{"formula": "HfZr3Si4Se2S2", "sg": "I4mm", "xc": "PET-OMAD-S (machine-learned potential)", "unit cell volume (24 atoms) [Å³]": 412.4}
{"formula": "B2CN2", "sg": "#160", "xc": "r2SCAN+rVV10", "unit cell volume (hexagonal axes, 60 atoms) [Å³]": 350.4}
{"formula": "Sn7S5Se2", "sg": "#166", "xc": "PET-OMat-S (machine-learned potential)", "unit cell volume (hexagonal axes) [Å³]": 1082, "number of atoms in the cell": 42}
{"formula": "PbSi5N8", "sg": "#216", "xc": "DFT-PBEsol", "unit cell volume (56 atoms) [Å³]": 522.9, "volume per atom [Å³]": 9.337}
{"formula": "InGa3Al4Sb8", "sg": "C2", "xc": "PET-OMAD-S (machine-learned potential)", "unit cell volume [Å³]": 946.2, "number of atoms in the cell": 32}
{"formula": "ordered BeBr0.5Cl1.5", "sg": "#8", "xc": "PET-OMAD-S+D3(BJ) (machine-learned potential)", "unit cell volume [Å³]": 261.7, "number of atoms in the cell": 12, "volume per atom [Å³]": 21.81}
{"formula": "InAsSTe2", "sg": "#44", "xc": "DFT-PBEsol", "unit cell volume [Å³]": 521.0, "number of atoms in the cell": 20}
{"formula": "B11 TiAg", "sg": "#129", "xc": "DFT (LDA)", "unit cell volume [Å³]": 64.69, "number of atoms in the cell": 4, "volume per atom [Å³]": 16.17}
{"formula": "Sr5GeP2", "sg": "#62", "xc": "DFT-HSE06", "unit cell volume [Å³]": 1053, "number of formula units Z": 4, "volume per atom [Å³]": 32.91}
{"formula": "Ta3NbN5", "sg": "#8", "xc": "DFT-PBEsol", "unit cell volume [Å³]": 198.3, "number of atoms in the cell": 18}
{"formula": "fluorite-type LaH2", "sg": "#225", "xc": "MS-PBEl", "unit cell volume [Å³]": 181.7, "number of atoms in the cell": 12}
{"formula": "Pt2Pd2Zn", "sg": "#12", "xc": "PET-MAD-S 1.6 (machine-learned potential)", "unit cell volume (Z = 2) [Å³]": 148.1}
{"formula": "Li2ZrWO6", "sg": "#83", "xc": "DFT-PBEsol", "unit cell volume [Å³]": 116.2, "number of atoms in the cell": 10}
{"formula": "MgMn2Co4Zn", "sg": "P4/mmm", "xc": "DFT-r2SCAN", "unit cell volume (8 atoms) [Å³]": 97.92}
{"formula": "ScNbSn", "sg": "P4/nmm", "xc": "rev-vdW-DF2", "unit cell volume (Z = 2) [Å³]": 130.4, "volume per atom [Å³]": 21.74}
{"formula": "ScRhO3", "sg": "Pnma", "xc": "DFT-r2SCAN", "unit cell volume [Å³]": 207.4, "number of atoms in the cell": 20}
{"formula": "Mg3CoAl3Ge2", "sg": "#189", "xc": "DFT-r2SCAN", "unit cell volume [Å³]": 150.1, "number of atoms in the cell": 9}
{"formula": "SnGe5", "sg": "#44", "xc": "GFN1-xTB (tight binding)", "unit cell volume (Z = 2) [Å³]": 304.8}
{"formula": "CaCeBi", "sg": "#139", "xc": "r2SCAN+rVV10", "unit cell volume [Å³]": 376.8, "number of formula units Z": 4}
{"formula": "FeIr4In3", "sg": "#123", "xc": "DFT-r2SCAN", "unit cell volume [Å³]": 127.9, "number of atoms in the cell": 8}
{"formula": "vaesite (NiS2)", "xc": "DFT-r2SCAN", "unit cell volume [Å³]": 184.7, "number of atoms in the cell": 12}
{"formula": "HP-Bi2O3", "xc": "r2SCAN+rVV10", "unit cell volume [Å³]": 309.8, "number of formula units Z": 4}
{"formula": "CsCaZrF7", "sg": "#63", "xc": "DFT-r2SCAN", "unit cell volume [Å³]": 677.6, "number of atoms in the cell": 40, "volume per atom [Å³]": 16.94}
{"formula": "ordered In0.5Al0.5F2", "sg": "#15", "xc": "DFT-r2SCAN", "unit cell volume [Å³]": 321.4, "number of atoms in the cell": 24}
{"formula": "In5N2As2Sb", "sg": "#8", "xc": "r2SCAN+rVV10", "unit cell volume (Z = 2) [Å³]": 461.3, "volume per atom [Å³]": 23.06}
{"formula": "ScPt5Al2", "sg": "#139", "xc": "DFT-r2SCAN", "unit cell volume [Å³]": 240.8, "number of atoms in the cell": 16, "volume per atom [Å³]": 15.05}
{"formula": "NaAg7Ta4Nb4O24", "sg": "#107", "xc": "DFT-HSE06", "unit cell volume (80 atoms) [Å³]": 987.2}
{"formula": "UCu4Si2", "sg": "#58", "xc": "DFT-r2SCAN", "unit cell volume [Å³]": 205.7, "number of atoms in the cell": 14}
{"formula": "wurtzite ZnS", "sg": "P63mc", "xc": "PBE+rVV10L+U", "unit cell volume [Å³]": 76.34, "number of atoms in the cell": 4, "volume per atom [Å³]": 19.08}
{"formula": "HfZrNb2N4", "sg": "#119", "xc": "PET-MAD-S 1.6 (machine-learned potential)", "unit cell volume [Å³]": 181.7, "number of formula units Z": 2}
{"formula": "CoCuAl", "sg": "Imma", "xc": "MACE-MPA-0 (machine-learned potential)", "unit cell volume (12 atoms) [Å³]": 151.0, "volume per atom [Å³]": 12.58}
{"formula": "Ti3GeO8", "sg": "C2/m", "xc": "MACE-MPA-0 (machine-learned potential)", "unit cell volume (24 atoms) [Å³]": 250.6}